DFT results

| Compound | Space group | System | Theory | Result |
|---|---|---|---|---|
| CaIrGaAl | C2/m | - | DFT (r2SCAN) | N(E_F) 0.47 per eV per atom |
| ZrSb | Cmcm | (010) facet, t_film = 5.2 Å | DFT (r2SCAN) | average nearest-neighbor distance ⟨d_NN⟩ 2.904 Å; vertical distance between the film's topmost and bottommost nuclei 3.721 Å; minimum distance between any two atoms 2.831 Å |